Calculated properties

Within r2SCAN+D3(BJ), triclinic C6H12N2O4 (#2) is found to have an optical absorption threshold at 10 per micron of 3.792 eV, a reflectance at 589 nm of 7.453 %, a 589 nm refractive index of 1.751, an imaginary refractive index (589 nm) of 0.000, a 193 nm refractive index of 1.770 and an imaginary refractive index (193 nm) of 0.029.